Computed values

According to r2SCAN meta-GGA, rhombohedral Sr2IrAl2 [No. 166] has a μ_Sr of 0.04 μ_B and a μ_Ir of 0.11 μ_B. At the r2SCAN with HSE06 band edges level, the V_P defect in β-RuP4 (2i site, fractional coordinates 0.27, 0.43, 0.45, growth regime where this defect forms most readily) (remark: further charges may be stable) shows a formation energy with the Fermi level at midgap of 3.05 eV. At the r2SCAN+rVV10 level, Fm-3m NiSi2(110) on Fd-3m La2Hf2O7(110) shows a shortest nearest-neighbour distance across the interface of 1.69 Å and an interface dipole of 1.88 eV. According to r2SCAN+rVV10, Ga2Te2S [Cc] has a cell volume per atom of 28.7 Å3/atom.